{"formula": "strontium yttrium gallium oxide (Sr6Y2Ga4O15)", "sg": "C2, #5", "xc": "r²SCAN shifted to the HSE06 gap", "refractive index at long wavelengths": 1.81, "electronic permittivity": 3.28, "refractive index at 589 nm": 1.84, "birefringence at long wavelengths": 0.021, "birefringence at 589 nm": 0.022, "Abbe number": 44}
{"formula": "C20H22N4O6", "sg": "P-1, #2", "xc": "r²SCAN+rVV10 shifted to the HSE06 gap", "refractive index at long wavelengths": 1.83, "electronic permittivity": 3.33, "refractive index at 589 nm": 1.92, "birefringence at long wavelengths": 0.356, "birefringence at 589 nm": 0.476, "Abbe number": 10}
{"formula": "cesium potassium tantalum telluride (CsK2TaTe4)", "sg": "I-42m, #121", "xc": "r²SCAN+rVV10 shifted to the HSE06 gap", "refractive index at long wavelengths": 2.35, "electronic permittivity": 5.51, "refractive index at 589 nm": 2.84, "birefringence at long wavelengths": 0.019, "birefringence at 589 nm": 0.016, "onset of direct absorption at 1 per μm [eV]": 1.93}
{"formula": "ZnSnF6", "sg": "P-31c", "xc": "r²SCAN shifted to the HSE06 gap", "refractive index at long wavelengths": 1.48, "electronic permittivity": 2.18, "refractive index at 589 nm": 1.49, "birefringence at long wavelengths": 0.007, "birefringence at 589 nm": 0.007, "Abbe number": 80}
{"formula": "actinium ruthenium thallium hydride (AcRuTlH6)", "sg": "P3m1, #156", "xc": "r²SCAN shifted to the HSE06 gap", "refractive index at long wavelengths": 2.89, "electronic permittivity": 8.34, "refractive index at 589 nm": 3.26, "birefringence at long wavelengths": 0.157, "birefringence at 589 nm": 0.087, "onset of direct absorption at 1 per μm [eV]": 2.59}
{"formula": "Cs2BiBr5", "sg": "Pnma", "xc": "r²SCAN+rVV10 shifted to the HSE06 gap", "refractive index at long wavelengths": 2.02, "electronic permittivity": 4.09, "refractive index at 589 nm": 2.12, "birefringence at long wavelengths": 0.044, "birefringence at 589 nm": 0.063, "Abbe number": 14}
{"formula": "BiLaO2S", "sg": "P2_1/m, #11", "xc": "r²SCAN shifted to the HSE06 gap + spin-orbit coupling", "refractive index at long wavelengths": 2.43, "electronic permittivity": 5.92, "refractive index at 589 nm": 2.59, "birefringence at long wavelengths": 0.113, "birefringence at 589 nm": 0.149, "Abbe number": 11}
{"formula": "Ba2Bi2Si4O13", "sg": "C2/c", "xc": "r²SCAN shifted to the HSE06 gap + spin-orbit coupling", "refractive index at long wavelengths": 1.87, "electronic permittivity": 3.49, "refractive index at 589 nm": 1.91, "birefringence at long wavelengths": 0.046, "birefringence at 589 nm": 0.052, "Abbe number": 31}
{"formula": "cesium bismuth beryllium bromide (CsBiBe2Br8)", "sg": "R-3, #148", "xc": "r²SCAN+rVV10 shifted to the HSE06 gap", "refractive index at long wavelengths": 2.03, "electronic permittivity": 4.12, "refractive index at 589 nm": 2.12, "birefringence at long wavelengths": 0.021, "birefringence at 589 nm": 0.031, "Abbe number": 15}
{"formula": "Cs2GaNpBr6", "sg": "C2/m", "xc": "r²SCAN+rVV10 shifted to the HSE06 gap", "refractive index at long wavelengths": 1.82, "electronic permittivity": 3.31, "refractive index at 589 nm": 1.86, "birefringence at long wavelengths": 0.040, "birefringence at 589 nm": 0.046, "Abbe number": 25}
{"formula": "KMnVBr6", "sg": "C2/c", "xc": "r²SCAN+U+rVV10 shifted to the HSE06 gap", "refractive index at long wavelengths": 1.87, "electronic permittivity": 3.51, "refractive index at 589 nm": 1.96, "birefringence at long wavelengths": 0.042, "birefringence at 589 nm": 0.088, "onset of direct absorption at 1 per μm [eV]": 2.37}
{"formula": "KCr3Te3", "sg": "P63/m", "xc": "r²SCAN shifted to the HSE06 gap", "refractive index at long wavelengths": 3.06, "electronic permittivity": 9.38, "refractive index at 589 nm": 2.88, "birefringence at long wavelengths": 0.391, "birefringence at 589 nm": 0.336, "onset of direct absorption at 1 per μm [eV]": 1.17}